{"formula": "Rb₂TaSI₅", "sg": "#107", "xc": "rev-vdW-DF2", "cell volume per atom [Å³ per atom]": 39.7}
{"formula": "Kr", "sg": "#194", "case": "under 8 GPa", "xc": "HSE06+D3", "cell volume per atom [Å³ per atom]": 29.1}
{"formula": "Sr2OIF", "sg": "Cmme", "xc": "r2SCAN+rVV10", "cell volume per atom [Å³ per atom]": 24.2}
{"formula": "SrSnTe₂", "sg": "#8", "xc": "vdW-DF", "cell volume per atom [Å³ per atom]": 38.7}
{"formula": "Ti₂Mn₂Ru", "sg": "#166", "xc": "MACE-MPA-0 (machine-learned potential)", "remark": "doubtful: it relaxed to a cell whose proportions differ from the given one's by over 8%", "cell volume per atom [Å³ per atom]": 13.3}
{"formula": "BiSc6Se5", "sg": "C2/m", "xc": "r2SCAN+rVV10", "cell volume per atom [Å³ per atom]": 21.2}
{"formula": "Y₂Pt₄Zn₃", "sg": "#64", "xc": "r2SCAN", "cell volume per atom [Å³ per atom]": 17.5}
{"formula": "Cu₂BeSiS₄", "sg": "#82", "xc": "r2SCAN+rVV10", "cell volume per atom [Å³ per atom]": 16.4}
{"formula": "Ra₂UHfO₆", "sg": "#225", "xc": "r2SCAN+U", "cell volume per atom [Å³ per atom]": 16.5}
{"formula": "Ti₃Ir₂CuGaAl₂", "sg": "#38", "xc": "r2SCAN", "cell volume per atom [Å³ per atom]": 14.8}
{"formula": "FeRu₄Al₅", "sg": "#123", "xc": "r2SCAN", "cell volume per atom [Å³ per atom]": 13.2}
{"formula": "Ni₃In", "sg": "#194", "xc": "MACE-MPA-0 (machine-learned potential)", "cell volume per atom [Å³ per atom]": 13.0}
{"formula": "Cs₂MnBr₂Cl₄", "sg": "#139", "xc": "r2SCAN+U+rVV10", "cell volume per atom [Å³ per atom]": 29.9}
{"formula": "RbPdRhF₆", "sg": "#74", "xc": "r2SCAN", "cell volume per atom [Å³ per atom]": 16.4}
{"formula": "Ag₇ZnF₁₂", "sg": "#148", "xc": "r2SCAN", "cell volume per atom [Å³ per atom]": 20.4}
{"formula": "ScPd₆Al", "sg": "#123", "xc": "r2SCAN", "cell volume per atom [Å³ per atom]": 15.1}